Calculated properties

Ba2PtH6 (I4/mmm)
functional: r2SCAN meta-GGA
cell volume (18 atoms): 267.7 Å³
volume per atom: 14.87 Å³

ZrNb<sub>8</sub> (I4/mmm, no. 139)
functional: r2SCAN meta-GGA
cell volume: 334.1 Å³
number of formula units Z: 2
volume per atom: 18.56 Å³